We ran r²SCAN on Ag5Au6Ga (Cmmm) and found that its formation energy per atom is -0.07 eV per atom.
When CoZn2Sn (P42/mnm) is calculated with r²SCAN+rVV10, the formation energy per atom is 0.08 eV per atom.